Boltzmann equation in r²SCAN+rVV10 gives CuGaGe2P4 [P-42m] (temperature: 300) a mean lattice thermal conductivity in r2SCAN with dispersion forces at 300 K of 59.9 W/(m K), a lattice thermal conductivity in its worst direction at 300 K by the Boltzmann equation in r2SCAN of 56.94 W/(m K), a ratio of the best direction's lattice thermal conductivity to the worst's at 300 K by the Boltzmann equation in r2SCAN of 1.08, a mean width of the phonons, as a share of their frequency, at 300 K by the Boltzmann equation in r2SCAN of 0.49 % and a share of the lattice thermal conductivity that is tunnelling between modes at 300 K by the Boltzmann equation in r2SCAN of 0.16 %.